First-principles data

Task: estimate the PBE result for BiNi<sub>2</sub>Dy<sub>5</sub> [I4/mcm, tetragonal].
Answer: conventional cell volume (32 atoms) 799.0 Å³ and volume per atom 24.97 Å³

Task: estimate the LDA result for ScGe<sub>2</sub>BiS<sub>5</sub> [R3m, rhombohedral].
Answer: conventional cell volume (hexagonal axes) 572.4 Å³ and number of atoms in the cell 27

Q: What does r²SCAN give for Au<sub>2</sub>InAg [Pmm2, orthorhombic]?
A: The conventional cell volume is 75.80 Å³ and the number of atoms in the cell is 4.

Q: What does SevenNet-l3i5+D3(BJ) (machine-learned potential) give for SnSr<sub>2</sub>I<sub>6</sub> [C2/m, monoclinic]?
A: The conventional cell volume is 775.9 Å³ and the number of formula units Z is 2.

Q: What does r2SCAN+rVV10 give for HgEuNaSb [F-43m, cubic]?
A: The conventional cell volume (16 atoms) is 440.6 Å³.

Q: What does r²SCAN give for Cu<sub>4</sub>Pt<sub>7</sub>Rh [P-3m1, trigonal]?
A: The conventional cell volume is 168.8 Å³ and the number of formula units Z is 1.

Task: estimate the MACE-MPA-0 (machine-learned potential) result for CaGeC [P4/nmm, tetragonal].
Answer: conventional cell volume (Z = 2) 109.4 Å³

Task: estimate the PBEsol result for Ga<sub>2</sub>PSb [P3m1, trigonal].
Answer: conventional cell volume 96.57 Å³ and number of formula units Z 1

Q: What does LDA give for Bi<sub>10</sub>SnCu<sub>4</sub> [R3m, rhombohedral] (remark: doubtful: the cell's symmetry or starting geometry may have kept it from a lower structure)?
A: The conventional cell volume (hexagonal axes, Z = 3) is 1548 Å³ and the volume per atom is 34.40 Å³.

Task: estimate the r2SCAN+rVV10 result for Sr2Cd3O5 [Cmmm].
Answer: conventional cell volume (Z = 2) 312.8 Å³

Q: What does r2SCAN+rVV10 give for TaWTiC<sub>3</sub> [P3m1, trigonal]?
A: The conventional cell volume is 62.84 Å³ and the number of atoms in the cell is 6.

Task: estimate the r2SCAN+U result for WRh<sub>2</sub>O<sub>6</sub> [P4<sub>2</sub>/mnm, tetragonal].
Answer: conventional cell volume 194.2 Å³ and number of formula units Z 2